Calculated properties

[r2SCAN0] CdF2 (P4_2/mnm): net magnetic moment = 0.00 μB/formula unit
[r²SCAN] Sr2CoO4 (I4/mmm) (remark: the magnetic order is undecided): magnetic moment = 0.00 μB/formula unit
[r2SCAN+rVV10] BaCdHf2Se6 (P-31m): total magnetic moment = 0.00 μB/formula unit
[r2SCAN+rVV10] InSn3Sb (C2/m): net magnetic moment = 0.00 μB per formula unit
[PBE+U] CrSnO4 (P2_1/c): magnetic moment per formula unit = 0.00 μB
[r2SCAN+rVV10] LiAgTcBr6 (P-31c): total magnetic moment per formula unit = 0.00 μB
[PBEsol+SOC] Sc4MoIr3 (I4/mmm) (remark: doubtful; another spin order may be lower): magnetic moment per formula unit = 0.68 μB
[r²SCAN] CaTiF5 (C2/c) (remark: the magnetic order is undecided): magnetic moment = 1.00 μB/formula unit
[r²SCAN] CaMg2As2 (P-3m1): total magnetic moment per formula unit = 0.00 μB
[GGA-PBEsol] NaCl-type PuBi (remark: other calculations of this phase find no net moment): net magnetic moment = 5.04 μB/formula unit
[r2SCAN+rVV10] Al2Ti3Se8Br2 (R-3m): net moment = 0.00 μB/formula unit
[r2SCAN+rVV10] Ra2MgO3 (Immm): total spin moment = 0.00 μB per formula unit
[HSE06] CuCo2Ni2 (C2/m) (remark: doubtful: the cell isn't fully relaxed; another spin order may be lower): total spin moment per formula unit = 5.63 μB
[r2SCAN+rVV10] Cs2RbAuGe4 (Pmn21): total spin moment per formula unit = 0.00 μB
[GGA-PBEsol] MnPd5 (C2/m) (remark: not the ground state): magnetic moment = 4.68 μB/formula unit
[r²SCAN] CeAcSbO2 (I4mm): net magnetisation = 0.00 μB per formula unit
[r²SCAN] CaBi2SiO6 (P2_1): magnetic moment = 0.00 μB/formula unit
[r2SCAN+U] CrVO3 (R-3): total magnetic moment = 0.00 μB per formula unit
[r²SCAN] SrHgSe2 (R-3m): total magnetic moment = 0.00 μB per formula unit
[r2SCAN+rVV10] Y7SbI24 (R3): net magnetisation = 0.00 μB per formula unit
[r2SCANh] CuSc3SiS7 (P6_3): magnetic moment = 0.00 μB/formula unit
[GGA-PBEsol] TaNi3 (P2_1/m): magnetic moment = 0.00 μB/formula unit
[r2SCAN+U] Ba3Cr2PuO9 (P-3m1): net moment = 0.00 μB/formula unit
[r²SCAN] Ba2O(O2) (P4/nmm): magnetic moment per formula unit = 0.00 μB